Computed values

crystal; space group; theory; result
diamond-cubic germanium; -; DFT-LDA; "unit-cell volume 174.8 Å³; number of atoms in the cell 8"
lithium thallium uranium chloride LiTl2UCl6; #14; r2SCAN+U; "unit-cell volume 567.6 Å³; number of atoms in the cell 20; volume per atom 28.38 Å³"
Zn6S5O; #6; MACE-MPA-0 (machine-learned potential); "unit-cell volume 224.6 Å³; number of atoms in the cell 12"
stannane; #63; DFT-LDA; "unit-cell volume 198.1 Å³; number of atoms in the cell 20"
YB2C2; #127; GGA-PBE; "unit-cell volume (Z = 2) 102.1 Å³; volume per atom 10.21 Å³"
ScPSe2Te2; P-6m2; rev-vdW-DF2; unit-cell volume (Z = 1) 153.2 Å³
TiSi3C4; #156; GGA-PBEsol; "unit-cell volume (8 atoms) 88.03 Å³; volume per atom 11.00 Å³"
lead cadmium sulfide PbCd2S3; #44; GGA-PBEsol; "unit-cell volume 330.5 Å³; number of atoms in the cell 12"